compound  space group  functional  result
Ba₂Y₂S₅  P2/m, #10  r2SCAN  unit-cell volume 503.6 Å³; number of formula units Z 2
filled skutterudite LaRu₄P₁₂  -  HSE06+D3  cell volume V 500.5 Å³; number of atoms in the cell 34; volume per atom 14.72 Å³
Co₃Ge₂  P-6m2, #187  PBEsol  volume of the unit cell 62.71 Å³; number of formula units Z 1
InZr₂TiN₅  Cm, #8  r2SCAN  cell volume 2098 Å³; number of atoms in the cell 144
V₃PdN  Pm-3m, #221  BEEF-vdW  volume of the conventional unit cell 61.52 Å³; number of formula units Z 1
Y₄HfN₅  I4/m, #87  PET-MAD-S 1.6 (machine-learned potential)  conventional cell volume (20 atoms) 280.6 Å³
cinnabar (HgS)  -  PET-OMat-S+D3(BJ) (machine-learned potential)  unit-cell volume (6 atoms) 142.1 Å³; volume per atom 23.69 Å³
ordered Ta₀.₅Nb₀.₅N  Pmma, #51  PET-OMat-S (machine-learned potential)  volume of the conventional unit cell 86.68 Å³; number of atoms in the cell 8
Cr₂RuBC  Pnnm, #58  PBE  unit cell volume 192.2 Å³; number of formula units Z 4
Pb₂Lu₂O₇  Fd-3m, #227  HSE06  unit-cell volume 1173 Å³; number of atoms in the cell 88
KTlBr₂  P-3m1, #164  PET-MAD-S 1.6 (machine-learned potential)  unit cell volume (Z = 1) 147.9 Å³
YCr₆Ge₆  P6/mmm, #191  PBEsol  volume of the unit cell (Z = 1) 180.9 Å³
YTaO₄  C2/m, #12  PET-OMAD-S (machine-learned potential)  unit-cell volume (Z = 4) 362.2 Å³
K3NaTe2  P-4m2  LDA  volume of the conventional unit cell 232.2 Å³; number of formula units Z 1; volume per atom 38.71 Å³
Mg₂SeTe  R3m, #160  HSE06  cell volume (hexagonal axes) 357.5 Å³; number of formula units Z 3
ordered AlP₀.₅Sb₀.₅  P3m1, #156  PBEsol  volume of the unit cell (4 atoms) 98.34 Å³
Pa₂USn  I4/mcm, #140  r2SCAN  cell volume (Z = 4) 386.1 Å³; volume per atom 24.13 Å³
CaLaS₂  P4/mmm, #123  SevenNet-l3i5 (machine-learned potential)  volume of the conventional unit cell (4 atoms) 98.66 Å³
BS  P6₃/mmc, #194  HSE06+D3  volume of the unit cell 105.8 Å³; number of atoms in the cell 8
Mo₂NiGa  F-43m, #216  HSE06  unit cell volume 225.4 Å³; number of atoms in the cell 16
MoPt3Zn2  P4/mmm  PBEsol  volume of the unit cell 85.85 Å³; number of formula units Z 1
Mo3PtSe4Te4  R3m  r2SCAN  unit cell volume (hexagonal axes) 861.3 Å³; number of formula units Z 3
Ga7P6Sb  Cm  GFN1-xTB (tight binding)  cell volume 652.0 Å³; number of atoms in the cell 28
CSi₃  C2/m, #12  PBEsol  cell volume V (16 atoms) 237.7 Å³; volume per atom 14.86 Å³